Calculated properties

At the DFT-r2SCAN level, TlPdPuS₃ [Cmcm, #63] shows an occupation n_5f per Pu atom of 5.1, a centre of gravity of the occupied Pu 5f states with respect to the Fermi energy of -1.37 eV, an occupation n_3p per S atom of 4.4 and a centre of gravity of the occupied S 3p states with respect to the Fermi energy of -2.98 eV.
At the DFT-r2SCAN level, TbCoSi [P4/nmm, #129] shows an occupation n_5d per Tb atom of 2.3, a centre of gravity of the occupied Tb 5d states with respect to the Fermi energy of -2.37 eV, an occupation n_3d per Co atom of 7.9, a centre of gravity of the occupied Co 3d states with respect to the Fermi energy of -2.15 eV, an occupation n_3p per Si atom of 3.1 and a centre of gravity of the occupied Si 3p states with respect to the Fermi energy of -3.20 eV.
At the DFT-r2SCAN level, CoNiP [P4/nmm, #129] shows an occupation n_3d per Co atom of 8.0, a centre of gravity of the occupied Co 3d states with respect to the Fermi energy of -1.83 eV, an occupation n_3d per Ni atom of 8.8, a centre of gravity of the occupied Ni 3d states with respect to the Fermi energy of -2.83 eV, an occupation n_3p per P atom of 3.7 and a centre of gravity of the occupied P 3p states with respect to the Fermi energy of -5.87 eV.
According to r²SCAN+U, CuCo₂(PO₄)₂ [P-1, #2] has an occupation n_2p per O atom of 5.1 and a mean energy of the filled oxygen 2p states measured from the valence band edge of -3.86 eV.
At the r²SCAN+rVV10 level, C6H11NO2 [P21/c] shows an occupation n_2p per N atom of 3.8 and a mean energy of the filled nitrogen 2p states measured from the valence band edge of -5.06 eV.
According to DFT-r2SCAN, La₂Ni₇Ga₁₂ [P-6, #174] has an occupation n_5d per La atom of 2.3, a centre of gravity of the occupied La 5d states with respect to the Fermi energy of -2.82 eV, an occupation n_4f per La atom of 0.2, a centre of gravity of the occupied La 4f states with respect to the Fermi energy of -1.78 eV, an occupation n_3d per Ni atom of 8.9 and a centre of gravity of the occupied Ni 3d states with respect to the Fermi energy of -2.08 eV.
At the r²SCAN+rVV10 level, RbBiMnSe3 [P21/m] shows an occupation n_4p per Rb atom of 6.0, a mean energy of the filled rubidium 4p states measured from the valence band edge of -10.66 eV, an occupation n_6s per Bi atom of 2.0, a mean energy of the filled bismuth 6s states measured from the valence band edge of -9.97 eV, an occupation n_6p per Bi atom of 2.3 and an occupation n_3d per Mn atom of 5.4.
At the DFT-r2SCAN level, BaGa₂Al₂ [P4/nmm, #129] shows an occupation n_5p per Ba atom of 5.9, a centre of gravity of the occupied Ba 5p states with respect to the Fermi energy of -13.67 eV, an occupation n_4s per Ga atom of 1.1, a centre of gravity of the occupied Ga 4s states with respect to the Fermi energy of -6.53 eV, an occupation n_4p per Ga atom of 2.5 and a centre of gravity of the occupied Ga 4p states with respect to the Fermi energy of -2.91 eV.
According to r²SCAN+U, NaPuCl₅ [C2/c, #15] has an occupation n_6d per Pu atom of 2.2, an occupation n_5f per Pu atom of 4.8, a mean energy of the filled plutonium 5f states measured from the valence band edge of -1.74 eV, an occupation n_3p per Cl atom of 5.4 and a mean energy of the filled chlorine 3p states measured from the valence band edge of -1.49 eV.
According to DFT-r2SCAN, SrRh₆SbAs₃ [P-6m2, #187] has an occupation n_4d per Rh atom of 8.4, a centre of gravity of the occupied Rh 4d states with respect to the Fermi energy of -2.80 eV, an occupation n_5s per Sb atom of 1.5, a centre of gravity of the occupied Sb 5s states with respect to the Fermi energy of -11.02 eV, an occupation n_5p per Sb atom of 3.1 and a centre of gravity of the occupied Sb 5p states with respect to the Fermi energy of -5.21 eV.
At the r²SCAN+rVV10 level, Bi₄In₂S₉ [P-3c1, #165] shows an occupation n_3p per S atom of 4.7 and a mean energy of the filled sulfur 3p states measured from the valence band edge of -2.58 eV.
At the r²SCAN+rVV10 level, TlCuPaSe3 [Cmcm] shows an occupation n_6s per Tl atom of 1.9, a mean energy of the filled thallium 6s states measured from the valence band edge of -5.48 eV, an occupation n_6p per Tl atom of 0.9, an occupation n_3d per Cu atom of 9.7, a mean energy of the filled copper 3d states measured from the valence band edge of -2.84 eV and an occupation n_6d per Pa atom of 2.5.